Calculated properties

crystal  space group  case  theory  remark  result
tetragonal Ca₂ScNbO₆  #123  -  PBEsol  -  theoretical electronic band gap 1.37 eV
wurtzite-stannite copper zinc germanium sulfide  #31  Co replacing Cu, 12.5% Co-doped  PBEsol  -  total spin magnetic moment of the cell 2 μ_B; maximum atom-resolved spin moment 1.553 μ_B
triclinic C₁₁H₁₅ClN₄O  #2  -  r²SCAN+rVV10  -  O-site V_zz -16.9 ×10²¹ V/m²; EFG asymmetry (O) 0.10; size of the O NMR quadrupolar coupling C_Q 10.5 MHz; highest nuclear quadrupole resonance frequency of oxygen 3.14 MHz; Cl-site V_zz 34.1 ×10²¹ V/m²; EFG asymmetry (Cl) 0.17
tetragonal ScPdCuGe₂  #119  (001) in-plane biaxial strain of -3.6%  HISS  -  electronic DOS in a window of about ±0.2 eV centered on the Fermi energy 0.278 states/eV per atom; E(ε) − E(0) 21.95 meV atom⁻¹; mean in-plane stress σ_∥ (positive = tensile) -6.553 GPa
monoclinic Ba₂Pt₂Sn  #15  -  r2SCAN  -  real part of the dielectric function at 633 nm 0.92; imaginary relative permittivity (2nk) at 633 nm 16
monoclinic KUO₃I  #11  -  r²SCAN shifted to the HSE06 gap  -  refractive index at 589 nm for light polarized at 18° to a 1.95; refractive index at 589 nm at 28° to the c axis 2.24; refractive index n_b at 589 nm 2.31
tetragonal Mg₂SeS  #115  -  r²SCAN+rVV10  -  BTE-calculated LTC along the a axis at 300 K using r2SCAN 21.15 W m-1 K-1; b-axis κ_l at T = 300 K obtained by solving the BTE with the r²SCAN functional 21.15 W m-1 K-1; phonon thermal conductivity along the c axis at 300 K from r2SCAN Boltzmann transport calculations 16.52 W m-1 K-1; phonon mean free path at which the normalized cumulative κ_L reaches 0.5 (BTE with r2SCAN, T = 300 K) 95.6 nm; Tr(κ_L)/3 of the isotopically pure material at 300 K (BTE, r2SCAN functional) 20.99 W m-1 K-1; relative weight of four-phonon processes in the scattering of heat-conducting phonons at 300 K (r2SCAN Boltzmann transport) 11.0 %
CsTa2S4  Pnnm  -  r²SCAN+rVV10  -  DOS(E_F) (with SOC) 0.34 per eV per atom
orthorhombic RuZn₂Al  #71  -  r2SCAN  -  electronic density of states at the Fermi level N(E_F) 0.15 per eV per atom
orthorhombic gallium fluoride  #63  -  r2SCAN  -  maximum phonon frequency 671 cm^-1; ω_LO,max at Γ 661 cm^-1; arithmetic mean of the phonon frequencies 313 cm^-1; Θ_D from the first moment of the phonon DOS 601 K; largest frequency gap in the phonon band structure 8 cm^-1; ZPE 58.3 meV atom⁻¹
rhombohedral K₂LiRh₃F₁₂  #166  -  HSE06  -  theoretical electronic band gap 3.60 eV
Cs2InBiI6  R3  +2.25% shear strain between [1-100] and [0001]  B3LYP  doubtful: the cells may differ in a second way, such as a distortion that only some of them made, so their differences needn't come from the stated change  theoretical electronic band gap 1.25 eV
tetragonal LaAuZnGa₂  #119  -  PBEsol  -  V/N 19.6 Å^3/atom
orthorhombic Ba₄RhSbO₈  #65  vacancy on the Sb sublattice  HSE06  further charges may be stable  charge-state transition level (-/4-) referenced to the VBM 1.60 eV; charge-state transition level (-/4-) under the CBM 0.25 eV
CdClI  P21/m  -  rev-vdW-DF2  -  directionally averaged hole effective mass (harmonic mean) 0.708 m₀
La6Sb2PSe3  C2/m  -  r²SCAN+rVV10  -  elastic constant C11 151 GPa; elastic constant C12 23.1 GPa; elastic constant C13 26.5 GPa; elastic constant C22 117 GPa; elastic constant C23 65.7 GPa; elastic constant C33 111 GPa